Formula; Symmetry; Case; Method; Remark; Result
RbAmPS₄; P2₁/m; -; HSE06 hybrid DFT; -; calculated band gap 1.4 eV
BPS₄; I4̄; -; r2SCAN meta-GGA; -; energy of formation -0.3 eV per atom
Ag₂HgGeSe₂S₂; C2; -; r2SCAN+rVV10; -; "density 6.07 g/cm³; energy above competing phases 19 meV/atom; cohesive energy 3.09 eV/atom"
La₂Hf₂O₇ pyrochlore; -; chlorine substituting for oxygen (Cl_O), 48f lattice site located at 0.42, 0.12, 0.12; r2SCAN with HSE06 band edges; -; "unpaired electrons (charge +1) 0.00; unpaired electrons (charge 0) 1"
CeNBr; P4/nmm; -; HSE06 hybrid DFT; -; calculated band gap 2.5 eV
P4/mmm TiAl(101) on C2/c CaAl4O7(110); -; -; r2SCAN+rVV10; this method failed a lab check: work of separation; work of separation 1.96 J/m²
Ta2VO6; P-31m; -; r2SCAN+U; -; "elastic constant (C11) 334 GPa; elastic constant (C12) 158 GPa; elastic constant (C13) 70.7 GPa; elastic constant (C33) 150 GPa; elastic constant (C44) 70.1 GPa; elastic constant (C15) -11.6 GPa"
B2 RuAl; Pm-3m; -; r2SCAN meta-GGA; -; "ratio of the second-greatest to the greatest of the three principal plasma energies 1; share of sunlight that a flat surface absorbs 30 %; transmittance of daylight through a film 10 nm thick 67 %; plasmonic quality −ε1/ε2 at 633 nm 1.70; reflectance at 633 nm 67 %; contrast of the reflectance between polarisations at 633 nm 0 points"
BeZnSn2As4; I-4; Be vacancy; r2SCAN with HSE06 band edges; -; "zero phonon line (electron capture at charge 0) 0.73 eV; relaxation energy (electron capture at charge 0) 0.99 eV"
Sc₂Cu₂Al; P4/mbm; -; r2SCAN meta-GGA; -; "mean Bader charge (Sc) 1.53 e; mean Bader charge (Cu) -1.45 e; mean Bader charge (Al) -0.15 e"
P6₃mc BeO (112̄0) on top of F4̄3m GaN (110); -; -; r2SCAN+rVV10 with HSE06 band edges; -; "valence offset (film less substrate) -1.67 eV; conduction offset (film less substrate) 4.92 eV"
Ba₄BiSbO; I4mm; -; r2SCAN+rVV10; -; "mean Bader charge (Ba) 1.31 e; mean Bader charge (Bi) -1.88 e; mean Bader charge (Sb) -1.88 e; mean Bader charge (O) -1.47 e"
Sr₃AlP₃; Cmce; strontium self-interstitial (Srᵢ); HSE06 hybrid DFT; further charges may be stable; "transition level above valence band (+2/+1) 1.65 eV; transition level below conduction band (+2/+1) 0.14 eV; transition level above valence band (+1/0) 1.76 eV; transition level below conduction band (+1/0) 0.03 eV"
MgScRhO₄(101); Imma; top layer half a layer of Sc, then Mg, from the bulk band edges; HSE06 hybrid DFT; -; surface electron affinity 1.2 eV
Au4In; C2/m; -; r2SCAN meta-GGA; -; energy of formation -0.1 eV per atom
EuDyCuS3; Pnma; -; r2SCAN meta-GGA; -; "mean Bader charge (Eu) 1.52 e; mean Bader charge (Dy) 1.91 e; mean Bader charge (Cu) 0.39 e; mean Bader charge (S) -1.27 e"
La₃VO₆; Cmc2₁; -; HSE06 hybrid DFT; -; "calculated least direct gap 2.59 eV; density 5.88 g/cm³; energy above competing phases 55 meV/atom"
Ruddlesden-Popper Rb₃Cd₂Cl₇; -; -; r2SCAN+rVV10; -; "energy above hull 15 meV/atom; cohesive energy 3.09 eV/atom; density 3.44 g/cm³"
MgCdSn₂As₄; I4̄; -; HSE06 with spin–orbit coupling; -; "undoped Seebeck coefficient with scattering by density of states (600 K) -662 μV/K; undoped Seebeck coefficient with scattering by density of states (900 K) -430 μV/K"
CaCoO₃; P1̄; -; r2SCAN+U; -; "energy above hull 100 meV/atom; density 4.31 g/cm³"
RuO₃; R3̄c; double counting: following, bands: r2scan, kelvin: 600; r2SCAN+DMFT at 600 K; -; magnetic ions' share of the states at the poorer edge of the gap by DMFT, taken as 0 if there is no gap or a wide band sets it 0.00 %
ZnGa₄Al; C2/c; -; r2SCAN meta-GGA; -; resistivity times mean free path along worst axis 9.17 ×10⁻¹⁶ Ω m²
AgNTe₂(001); Cmmm; top layer N, then Te; r2SCAN+rVV10; -; work function 5.1 eV
Ti₄AlSn; C2/m; -; HSE06 hybrid DFT; -; energy of formation -0.3 eV per atom